Simulation summary

* NiSi(001) [Pnma]/BaNiF6(11-20) [R-3m]: r²SCAN+rVV10 shortest nearest-neighbour distance across the interface 1.61 Å, interface dipole Δ -2.52 eV
* TmIn3(111) [Pm-3m]/SrCu2O2(100) [I41/amd]: r²SCAN+rVV10 shortest nearest-neighbour distance across the interface 2.09 Å, interface dipole Δ 1.45 eV
* P2/c MgWO4(010) on P41212 SiO2(100): r²SCAN+rVV10 shortest nearest-neighbour distance across the interface 1.69 Å
* C(0001) [P63/mmc]/RbF(100) [Fm-3m]: r²SCAN+rVV10 shortest nearest-neighbour distance across the interface 3.35 Å, interface dipole Δ 0.14 eV
* CuAl2(101) [I4/mcm]/NaRhO2(10-14) [R-3m]: r²SCAN+rVV10 shortest nearest-neighbour distance across the interface 1.77 Å, interface dipole Δ 1.56 eV
* ZrTe2(0001) [P-3m1]/LiZnP(110) [F-43m]: r²SCAN+rVV10 shortest nearest-neighbour distance across the interface 2.91 Å, interface dipole Δ 0.71 eV
* TiN(100) [Fm-3m]/ZnGa2Te4(100) [I-4]: r²SCAN+rVV10 shortest nearest-neighbour distance across the interface 2.74 Å, interface dipole Δ -2.82 eV
* I-42d SiO2(110) on F-43m ZnSe(100): r²SCAN+rVV10 shortest nearest-neighbour distance across the interface 1.92 Å
* Mo3Te4(10-11) [R-3]/ScAlN2(010) [Pmc21] [wurtzite (10-10)]: r²SCAN+rVV10 shortest nearest-neighbour distance across the interface 2.08 Å, interface dipole Δ 1.89 eV
* Sn(100) [I41/amd]/ScAlN2(100) [Pmc21] [wurtzite (11-20)]: r²SCAN+rVV10 shortest nearest-neighbour distance across the interface 2.19 Å, interface dipole Δ 2.09 eV
* P3121 IrGe4(0001) on R-3c Al2O3(01-12): r²SCAN+rVV10 shortest nearest-neighbour distance across the interface 1.90 Å
* TiAl3(001) [I4/mmm]/Sb2Te3(0001) [R-3m]: r²SCAN+rVV10 shortest nearest-neighbour distance across the interface 2.69 Å, interface dipole Δ 0.13 eV
* NiSb2(010) [Pnnm]/TiO2(101) [I41/amd]: r²SCAN+rVV10 shortest nearest-neighbour distance across the interface 3.12 Å, interface dipole Δ -0.69 eV
* IrO2(110) [P42/mnm]/In2Si2O7(010) [C2/m]: r²SCAN+rVV10 shortest nearest-neighbour distance across the interface 2.09 Å, interface dipole Δ 0.41 eV
* TiSi2(010) [Cmcm]/Ba2OTe(001) [P4/nmm]: r²SCAN+rVV10 shortest nearest-neighbour distance across the interface 2.84 Å, interface dipole Δ 1.34 eV
* Ru(10-10) [P63/mmc]/BN(0001) [P63/mmc]: r²SCAN+rVV10 shortest nearest-neighbour distance across the interface 2.35 Å, interface dipole Δ 1.47 eV